When AgAuTe2 [Immm] is calculated with r2SCAN+rVV10, the mean Bader basin volume (Ag) is 19.9 Å³, the mean Bader basin volume (Au) is 22.9 Å³ and the mean Bader basin volume (Te) is 31.4 Å³.

When P-421m BaTe3(101) on P21/c Ba2TiO4(001) is calculated with r2SCAN+rVV10 with HSE06 band edges, the valence offset (film less substrate) is 2.11 eV and the conduction offset (film less substrate) is -2.27 eV.

We ran DFT (PBEsol) on CaZnV2O7 [C2] and found that its hole mass (harmonic mean over directions) is 2.252 m_e, its shear modulus (Hill average) is 26.09 GPa, its Young's modulus (Hill average) is 71.30 GPa, its Poisson's ratio (Hill average) is 0.366 and its longitudinal speed of sound in a polycrystal is 5.790 km/s.

We ran DFT (r2SCAN) on InAlN2 [R-3m] (+1.6% biaxial strain in the (11-20) plane) and found that its lattice constant c is 15.53 Å, its density is 6.597 g/cm³, its mean distance to the nearest neighbour is 2.143 Å, its shortest distance from N to its first shell of neighbours is 2.088 Å, its longest distance from N to its first shell of neighbours is 2.309 Å and its strain normal to the (11-20) plane is -0.826 %.

When HgHF [P4/nmm] is calculated with DFT (r2SCAN), the volume is 12.2 Å³ per atom.

When the Al 2p level in gadolinium aluminum garnet (Gd3Al5O12) (reference: aluminium, in space group 225) is calculated with DFT (r2SCAN), the binding energy from the valence band top is 71.38 eV, the binding energy shift is -1.32 eV, the initial state part of the shift is -3.63 eV and the screening part of the shift is 2.31 eV.

We ran LDA (VWN)+U on Zr2TiVS8 [P-3m1] and found that its largest spin moment on one atom is 1.205 μB.

We ran r2SCAN shifted to the HSE06 gap + SOC on KTlCaCl4 [I4mm] and found that its refractive index at 589 nm (across c) is 1.75 and its refractive index at 589 nm (along c) is 1.79.

We ran DFT (r2SCAN) on Bi3InO6 [R-3] and found that its electron Frohlich coupling is 2.50, its electron polaron binding is 133 meV and its mean longitudinal polar phonon is 51 meV.

We ran DFT (r2SCAN) on SrRhGeSi2 [I4mm] and found that its plasma frequency is 4.06 eV, its rms Fermi velocity is 5.76 ×10⁵ m/s, its resistivity times mean free path is 18.5 ×10⁻¹⁶ Ω m², its lowest plasma frequency is 3.91 eV, its highest plasma frequency is 4.34 eV and its resistivity times mean free path along best axis is 16.6 ×10⁻¹⁶ Ω m².

We ran r2SCAN+U on Co3(AsO4)2 [P2_1/c] and found that its electron mass (at 14° from a) is 0.39 m_e and its electron mass (across that direction) is 0.42 m_e.

We ran r2SCAN+rVV10 on ThSe2I2 [C2/m] and found that its volume is 37.9 Å³ per atom.

When Hf2Ti3Ir [P6_3/mmc] is calculated with DFT (r2SCAN), the net spin moment (with spin-orbit coupling) is 0.00 μB per formula unit.

When NpAm6O12 [R-3] is calculated with DFT (r2SCAN), the magnetisation is 1.50 T.

We ran RPA+ on r2SCAN's orbitals on interstitial nickel (Ni_i) diffusion in hexagonal La2O3 (neutral) (remark: this method missed its lab check) and found that its migration barrier (within the (0 0 1) plane) is 0.60 eV.

When BaSr2CrF8 [P-1] is calculated with hybrid DFT (HSE06), the sizes of the largest moments within atomic spheres (Cr) is 3.11 μB.